DFT results

r²SCAN gives BaSr2(PO4)2 (R-3m) a conventional cell volume (hexagonal axes, Z = 3) of 520.6 Å³ and a volume per atom of 13.35 Å³.

r2SCAN+rVV10 gives Ba2SbCl (R-3m) a conventional cell volume (hexagonal axes, Z = 3) of 467.2 Å³.

LDA gives SnPbSi2Te6 (P312) a conventional cell volume (10 atoms) of 300.2 Å³.

PET-OMat-S (machine-learned potential) gives Al4PNSb2 (Amm2) a conventional cell volume of 346.1 Å³ and a number of formula units Z of 2.

r2SCAN+rVV10 predicts that ZrRuFePb (F-43m) has a conventional cell volume (16 atoms) of 261.5 Å³ and a volume per atom of 16.34 Å³.

r²SCAN gives Sc16Ge11Se (P-4) a conventional cell volume (Z = 1) of 561.1 Å³.

GFN1-xTB (tight binding) gives CuPt-ordered Ga2PAs a conventional cell volume (hexagonal axes) of 278.4 Å³ and a number of formula units Z of 3.

rigid-ion Morse (force field) predicts that ilmenite-type ZnGeO3 (R-3) has a conventional cell volume (hexagonal axes, Z = 6) of 291.8 Å³.

PBEsol predicts that In3PAs2 (P3m1) has a conventional cell volume of 165.7 Å³ and a number of formula units Z of 1.

PET-OMAD-S (machine-learned potential) gives alpha′-Ag3In a conventional cell volume of 71.02 Å³ and a number of formula units Z of 1.

PBE predicts that LaYAl2O6 (R32) has a conventional cell volume (hexagonal axes, 30 atoms) of 325.5 Å³.

r²SCAN gives HfSnO4 (I41/a) a conventional cell volume (24 atoms) of 271.6 Å³.

SCAN predicts that Nb2CrMn (Fm-3m) has a conventional cell volume of 229.2 Å³ and a number of atoms in the cell of 16.

PBEsol predicts that Co2PtSiGe (Amm2) has a conventional cell volume of 138.3 Å³, a number of atoms in the cell of 10 and a volume per atom of 13.83 Å³.

rVV10 predicts that SnI2 (C2/m) has a conventional cell volume (18 atoms) of 707.9 Å³.

RPBE predicts that CdSeO4 (Cmcm) has a conventional cell volume (Z = 4) of 370.9 Å³.

r²SCAN predicts that ScNbRu (Pmmm) has a conventional cell volume (Z = 4) of 207.3 Å³ and a volume per atom of 17.27 Å³.

r2SCAN+rVV10 gives Sn2GeO4 (Cc) a conventional cell volume of 457.5 Å³ and a number of formula units Z of 4.

MACE-MPA-0 (machine-learned potential) gives TlYS2 (R-3m) a conventional cell volume (hexagonal axes) of 319.7 Å³ and a number of atoms in the cell of 12.

SevenNet-l3i5 (machine-learned potential) gives Co2InAg3Au4 (Amm2) (remark: not the ground state) a conventional cell volume of 342.0 Å³, a number of formula units Z of 2 and a volume per atom of 17.10 Å³.

r2SCAN+rVV10 gives TlAuF4 (I4/mcm) a conventional cell volume of 423.6 Å³ and a number of atoms in the cell of 24.

r²SCAN gives TaSbS5 (I4mm) a conventional cell volume of 479.1 Å³ and a number of atoms in the cell of 14.

MS2 gives β-pyrochlore CsOs2O6 a conventional cell volume of 1045 Å³, a number of atoms in the cell of 72 and a volume per atom of 14.52 Å³.

PET-OMat-S (machine-learned potential) predicts that beta′-ZnAg (Pm-3m) has a conventional cell volume of 32.29 Å³ and a number of atoms in the cell of 2.

PBEsol gives Ti2GaAl (Pmmm) a conventional cell volume of 62.13 Å³ and a number of formula units Z of 1.

PBEsol gives Ge7Si3C4 (R3m) a conventional cell volume (hexagonal axes) of 649.1 Å³ and a number of atoms in the cell of 42.

r²SCAN predicts that monoclinic BaBiO3 (C2/m) has a conventional cell volume (20 atoms) of 331.4 Å³.

MS0 gives PtPd3 (I4/mmm) a conventional cell volume of 116.3 Å³ and a number of atoms in the cell of 8.

PBE predicts that BaSrTi2O6 (P4mm) has a conventional cell volume (10 atoms) of 128.3 Å³.

PET-OMAD-S (machine-learned potential) predicts that GaAl2P3 (C2221) has a conventional cell volume (Z = 4) of 488.5 Å³ and a volume per atom of 20.35 Å³.

MACE-MPA-0 (machine-learned potential) predicts that Cs4BiVCl12 (P-3m1) has a conventional cell volume (18 atoms) of 700.9 Å³.

r²SCAN gives Mg3RhO6 (Ia-3) a conventional cell volume (80 atoms) of 843.2 Å³.